Calculated properties

Zr2N (P42/mnm)
functional: r²SCAN
rms electron speed at EF: 0.48 ×10⁶ m/s
ω_log: 26 meV
α²F(ω)/ω-weighted RMS phonon energy: 35 meV
EPC constant λ × second moment of the phonon energy ⟨ω²⟩: 500 meV²
phonon energy at which the cumulative electron-phonon coupling λ(ω) reaches half its total: 24 meV
maximum phonon energy: 67 meV

Zn₂MgSrF₈ (Cmmm, #65)
functional: HSE06+BSE
Eb^exc of the direct-exciton ground state: 1.983 eV
589 nm refractive index with excitonic contributions included: 1.533

YInO₃(112̄0) [P6₃cm] with an YSi₂(101̄1) [P6/mmm] overlayer
functional: r²SCAN+rVV10
shortest film–substrate distance: 1.71 Å
interface dipole (ID): 0.67 eV

Ag6PtF12 (R-3)
functional: r²SCAN
D(EF): 0.39 per eV per atom

Rb₂GeS₃ (C2/m, #12), free carriers (electrons)
functional: r²SCAN+SOC
Seebeck coefficient (1e+18 cm⁻³ doping, 300 K): -525 μV K⁻¹
Seebeck coefficient (1e+19 cm⁻³ doping, 300 K): -329 μV K⁻¹
Seebeck coefficient (1e+20 cm⁻³ doping, 300 K): -151 μV K⁻¹
Seebeck coefficient (1e+21 cm⁻³ doping, 300 K): -42 μV K⁻¹

Zn₂Co₂Cr (I4/mmm, #139)
functional: r²SCAN
principal component of the electric field gradient at the chromium site: 2.19 ×10²¹ V/m²
asymmetry parameter η of the Cr EFG tensor: 0.00
magnitude of e²qQ/h at the Cr site: 7.95 MHz
highest pure quadrupole resonance frequency of chromium: 3.98 MHz
principal component of the electric field gradient at the cobalt site: 2.12 ×10²¹ V/m²
asymmetry parameter η of the Co EFG tensor: 0.00

SrCa4La (P4/mmm)
functional: r²SCAN
mean atoms-in-molecules (AIM) basin volume for Sr: 35.8 Å^3
mean atoms-in-molecules (AIM) basin volume for Ca: 39.1 Å^3
mean atoms-in-molecules (AIM) basin volume for La: 74.9 Å^3

Al₃Ga₄AgSr₂ (P4̄m2, #115)
functional: r²SCAN
(ρλ)_max (worst transport axis): 29.6 ×10⁻¹⁶ Ω m²

Cs₃PuO₄(OH)₂·3H₂O (C2/c, #15)
functional: r²SCAN
incompressibility: 26 GPa

Al₂CdTe₄ (P4/nbm, #125)
functional: MS2
remark: doubtful: it includes the strain energy of another functional's geometry
ΔEf: -0.30 eV per atom

FeLuB₄ (Pbam, #55)
functional: r²SCAN
principal component of the electric field gradient at the lutetium site: -4.98 ×10²¹ V/m²
asymmetry parameter η of the Lu EFG tensor: 0.02
magnitude of e²qQ/h at the Lu site: 420 MHz
highest pure quadrupole resonance frequency of lutetium: 90.0 MHz
principal component of the electric field gradient at the iron site: -1.23 ×10²¹ V/m²
asymmetry parameter η of the Fe EFG tensor: 0.43

Zn4BeS5 (I-4)
functional: r²SCAN+rVV10
shear modulus μ: 41 GPa
tensile modulus: 105 GPa

SrTa₂O₁₁P₂ (R3̄m, #166)
functional: HSE
computed direct band gap: 4.22 eV
computed band gap including spin-orbit coupling: 4.15 eV
computed minimum vertical band gap in the presence of SOC: 4.15 eV

ZnMg₂O₃ (Cmc2₁, #36)
functional: r²SCAN with HSE06 band edges
remark: only lower bounds
p-type pinning energy E_pin(p) − E_VBM: 0.13 eV
n-type doping limit (E_CBM − EF): -0.90 eV

AlPt₆Y₂ (C2/m, #12), biaxial ε∥ = +1.5%, (001) plane
functional: GGA-PBEsol
mean atomic volume: 17.9 Å3/atom

V₃NiO₈ (P1, #1)
functional: r²SCAN+U and HSE06
remark: signs depend on the cell's orientation
piezoelectric constant d31: 1.2 pC/N
piezoelectric constant d32: -1.2 pC/N
piezoelectric constant d33: 3.8 pC/N
piezoelectric constant d34: -4.5 pC/N
piezoelectric constant d35: 0.9 pC/N
piezoelectric constant d36: 2.6 pC/N

USc₂K₂Se₆ (C2/m, #12)
functional: r²SCAN+rVV10
effective mass of holes in the b direction: 3.4 m_e
hole effective mass along the a axis: 3.6 m_e

Ta2PdS6 (C2/m, no. 12), Pr on the Pd site
functional: HSE
remark: 4f levels left out
trap level Et − Ev (+1/0): 0.29 eV
trap depth Ec − Et (+1/0): 0.02 eV

Ba4PtSBr2 (P2/m)
functional: r²SCAN+rVV10
net magnetic moment μ: 0.20 μB/atom

ReK₂Br₄F₂ (C2/m, #12)
functional: r²SCAN+rVV10
hole effective mass mh* at 17° from the (100) normal: 2.1 m_e
effective mass of holes in the b direction: 4.8 m_e
hole effective mass at 17 degrees from the crystallographic c direction: 5.5 m_e

α-MoB₂ (P6/mmm, #191)
functional: HSE
density of electronic states g(E) within roughly 0.2 eV on either side of the Fermi level: 0.389 states/eV per atom
Fermi-surface average of vF: 8.001 10⁵ m/s

SrBa₂TeO₆ (C2/m, #12)
functional: AFQMC on the volume (with the RPA's size correction)
B_AFQMC: 108.7 GPa
equilibrium volume V0 from auxiliary-field QMC: 15.75 Å3/atom
relative AFQMC correction to the equilibrium volume: -1.0 %

Al₃NiCa (P2₁/m, #11)
functional: r²SCAN
3d orbital population per Ni atom (occupied states): 9.0
occupied Ni 3d band center relative to the Fermi level: -2.32 eV
3p orbital population per Al atom (occupied states): 2.4
occupied Al 3p band center relative to the Fermi level: -3.14 eV

Eu₄OBr₆ (P6₃mc, #186)
functional: r²SCAN+rVV10
pressure coefficient of the band gap dE_g/dP: 70.6 meV/GPa
computed band-gap deformation potential dE_g/d ln V: -2.68 eV
computed derivative of the smallest direct gap with respect to ln V: -2.76 eV
normalized volume derivative of the magnetic moment, (V/M)(dM/dV): 0.01
bulk modulus of elasticity: 37.9 GPa

Ni₂Co₅ (C2/m, #12)
functional: r²SCAN
volume magnetization μ0M: 1.65 T
spin polarization P at the Fermi energy: -67 %

Kr (P6₃/mmc, #194)
functional: vdW-DF3-opt1
frequency of the lowest Γ-point optical mode (negative values denote imaginary frequencies): 27.69 1/cm

ZnLa₂BaS₅ (I4/mcm, #140), Y_Ba, in the growth regime where the defect forms most readily
functional: r²SCAN with HSE06 band edges
formation energy in the +1 charge state with the Fermi level at the valence band maximum: -0.17 eV
formation energy in the 0 charge state with the Fermi level at the valence band maximum: 2.15 eV

Nb4SnGeB2 (P-6m2)
functional: r²SCAN
Nb–B nearest-neighbor distance: 2.27 Å
Nb–Ge nearest-neighbor distance: 2.70 Å
Nb–Sn nearest-neighbor distance: 2.96 Å

Hf(CO3)2 (Pbcn), no spin
functional: r²SCAN+rVV10
mean atomic volume: 12.9 Å3/atom

C₁₆H₁₂BrNO₃ (P2₁, #4)
functional: r²SCAN+rVV10
magnitude of e²qQ/h at the Br site: 542 MHz
highest pure quadrupole resonance frequency of bromine: 272 MHz

Bi₂La₄O₉ (P1, #1), absolute temperature 300 K
functional: r²SCAN
frequency at 50% cumulative lattice thermal conductivity: 29 1/cm
frequency at 90% cumulative lattice thermal conductivity: 147 1/cm

DyRbS₂ (R3̄m, #166), free carriers (electrons)
functional: r²SCAN+SOC
Seebeck coefficient (1e+18 cm⁻³ doping, 900 K): -676 μV K⁻¹
Seebeck coefficient (1e+19 cm⁻³ doping, 900 K): -478 μV K⁻¹
Seebeck coefficient (1e+20 cm⁻³ doping, 900 K): -283 μV K⁻¹
Seebeck coefficient (1e+21 cm⁻³ doping, 900 K): -115 μV K⁻¹